| compound | space group | method | highest long-lived on-site d-electron moment in the paramagnetic (PM) phase [μB] | largest instantaneous d-shell magnetic moment [μB] |
|---|---|---|---|---|
| Fe2Pt2PdMn2Ni | C2/m, no. 12 | PBEsol+DMFT | 3.824 | 3.938 |